Calculated properties

When FeSi-type RuSi (space group P213) is calculated with PET-OMat-S (machine-learned potential), the conventional cell volume is 106.1 Å³, the number of formula units Z is 4 and the volume per atom is 13.26 Å³.
We ran r2SCAN+rVV10 on Ti3ON (space group Imm2) and found that its unit cell volume is 111.2 Å³ and its number of formula units Z is 2.
We ran PBEsol on MnWC2 (space group Amm2) and found that its volume of the conventional unit cell (8 atoms) is 71.84 Å³.
We ran GFN1-xTB (tight binding) on YTi3N4 (space group Pm-3m) and found that its unit-cell volume is 72.57 Å³, its number of formula units Z is 1 and its volume per atom is 9.071 Å³.
When NiCuAl5 (space group Cm) is calculated with PBEsol, the unit-cell volume (14 atoms) is 200.7 Å³ and the volume per atom is 14.34 Å³.
We ran r²SCAN on CsGaSbH (space group P3m1) and found that its volume of the unit cell is 113.9 Å³ and its number of formula units Z is 1.
We ran r2SCAN+U on NaNiF4 (space group I4/mcm) and found that its unit cell volume is 278.9 Å³ and its number of formula units Z is 4.
We ran PET-OMat-S (machine-learned potential) on Mg6HgS6Se (space group R3m) and found that its volume of the conventional unit cell (hexagonal axes, Z = 3) is 1014 Å³ and its volume per atom is 24.15 Å³.
When Ni4GaSn2Sb (space group I4/mmm) is calculated with SOGGA11, the cell volume V (16 atoms) is 292.4 Å³ and the volume per atom is 18.28 Å³.
We ran AM05+SOC on YHf2N3 (space group P-3m1) and found that its volume of the unit cell (Z = 1) is 72.61 Å³ and its volume per atom is 12.10 Å³.
When Ti3IrAl2C (space group Fd-3m) is calculated with r²SCAN, the unit-cell volume (Z = 16) is 1547 Å³.
When tin diselenide (space group R-3m) is calculated with r2SCAN+rVV10, the unit cell volume (hexagonal axes) is 241.8 Å³ and the number of atoms in the cell is 9.
We ran r²SCAN on Mg2OsH6 (space group Fm-3m) and found that its unit cell volume (36 atoms) is 293.4 Å³ and its volume per atom is 8.150 Å³.
We ran PBEsol on IrCo2NiGe4 (space group P4/mmm) and found that its cell volume V (Z = 1) is 101.2 Å³.
When BaAlSi (space group P-6m2) is calculated with PBEsol, the cell volume is 80.56 Å³, the number of atoms in the cell is 3 and the volume per atom is 26.85 Å³.
We ran PBEsol on Cd4Te3Se (space group Pm-3m) and found that its unit cell volume is 207.9 Å³ and its number of formula units Z is 1.